With r²SCAN with HSE06 band edges, we obtain for Er on Pd's site in Ta2Pd3Se8 in Pbam (site 4g at 0.14 0.28 0) a unpaired electrons outside 4f shells (charge +1) of 0.00 and a unpaired electrons outside 4f shells (charge 0) of 1.
With r²SCAN+rVV10 with HSE06 band edges, we obtain for Mg on Dy's site in Na3DyCl6 in P21/c a unpaired electrons outside 4f shells (charge +1) of 0.00, a unpaired electrons outside 4f shells (charge 0) of 1 and a unpaired electrons outside 4f shells (charge -1) of 0.00.